Crystal  Space group  Theory  Result
YRu₂BC  Cmcm  r2SCAN  states at the Fermi level per eV per atom of its element (Y 4d) 0.54; states at the Fermi level per eV per atom of its element (Ru 4d) 1.08; states at the Fermi level per eV per atom of its element (B 2p) 0.34; states at the Fermi level per eV per atom of its element (C 2p) 0.21
tantalum tungsten silicide (TaWSi₄)  C2/m  r2SCAN  states at the Fermi level per eV per atom of its element (Ta 5d) 0.53; states at the Fermi level per eV per atom of its element (W 5d) 0.44; states at the Fermi level per eV per atom of its element (Si 3p) 0.073
lanthanum iron boride (La₃Fe₁₃B₂)  P6/mmm  r2SCAN  states at the Fermi level per eV per atom of its element (La 5d) 0.34; states at the Fermi level per eV per atom of its element (La 4f) 0.066; states at the Fermi level per eV per atom of its element (Fe 3d) 0.57; states at the Fermi level per eV per atom of its element (B 2p) 0.22
Mg₇Rh intermetallic  R3̄m  r2SCAN  states at the Fermi level per eV per atom of its element (Rh 4d) 0.52
Y₅Bi intermetallic  Cmmm  r2SCAN  states at the Fermi level per eV per atom of its element (Y 4d) 0.84; states at the Fermi level per eV per atom of its element (Bi 6s) 0.020; states at the Fermi level per eV per atom of its element (Bi 6p) 0.24
Ta₄Nb₅Pd₂ intermetallic  P1̄  r2SCAN  states at the Fermi level per eV per atom of its element (Ta 5d) 0.80; states at the Fermi level per eV per atom of its element (Nb 4d) 0.81; states at the Fermi level per eV per atom of its element (Pd 4d) 0.37
Ba₂CuAu₃Al₄ intermetallic  P4̄m2  r2SCAN  states at the Fermi level per eV per atom of its element (Ba 5d) 0.78; states at the Fermi level per eV per atom of its element (Cu 3d) 0.12; states at the Fermi level per eV per atom of its element (Au 5d) 0.093; states at the Fermi level per eV per atom of its element (Al 3p) 0.83
tantalum tungsten boride (Ta₂WB₂)  P4/mbm  r2SCAN  states at the Fermi level per eV per atom of its element (Ta 5d) 0.19; states at the Fermi level per eV per atom of its element (W 5d) 0.38; states at the Fermi level per eV per atom of its element (B 2p) 0.063
calcium palladium tin antimonide (Ca₂Pd₄SnSb₃)  P4̄m2  r2SCAN  states at the Fermi level per eV per atom of its element (Ca 3d) 0.34; states at the Fermi level per eV per atom of its element (Pd 4d) 0.33; states at the Fermi level per eV per atom of its element (Sn 5s) 0.16; states at the Fermi level per eV per atom of its element (Sn 5p) 0.41; states at the Fermi level per eV per atom of its element (Sb 5s) 0.060; states at the Fermi level per eV per atom of its element (Sb 5p) 0.59
ZrBi  P4/nmm  r²SCAN+rVV10  states at the Fermi level per eV per atom of its element (Zr 4d) 0.80; states at the Fermi level per eV per atom of its element (Bi 6s) 0.022; states at the Fermi level per eV per atom of its element (Bi 6p) 0.22
Ni₉CuZn₂ intermetallic  P4/mmm  r2SCAN  states at the Fermi level per eV per atom of its element (Ni 3d) 0.71; states at the Fermi level per eV per atom of its element (Cu 3d) 0.26; states at the Fermi level per eV per atom of its element (Zn 3d) 0.021
Ru3AlGe2  Cmmm  r2SCAN  states at the Fermi level per eV per atom of its element (Ru 4d) 0.34; states at the Fermi level per eV per atom of its element (Al 3p) 0.092; states at the Fermi level per eV per atom of its element (Ge 4s) 0.062; states at the Fermi level per eV per atom of its element (Ge 4p) 0.097